r2SCAN meta-GGA gives MnPd6Cu (space group Fm-3m) a formation energy of -0.20 eV/atom.
r2SCAN meta-GGA predicts that Au₄Sn₃Sb (space group No. 139) has a nearest neighbours (Au–Sn) of 2.82 Å and a nearest neighbours (Au–Sb) of 2.84 Å.
r²SCAN+rVV10 gives KTmSnCl₆ (space group No. 149) a field gradient Vzz (Cl) of -5.03 ×10²¹ V/m², a field gradient's asymmetry (Cl) of 0.57, a quadrupole coupling size (Cl) of 9.93 MHz and a highest NQR line (Cl) of 5.23 MHz.
r²SCAN+rVV10 predicts that C₁₅H₁₅N₃S (space group No. 2) has a hole mass (at 32° from [11−1]) of 6.8 m_e, a hole mass (at 11° from [101]) of 7.4 m_e and a hole mass (at 18° from the normal to the ac plane) of 40 m_e.